r2SCAN meta-GGA run on GdTbAg2Se4 [Cmm2] finished: distance to the next valence band of its spin = 0.36 eV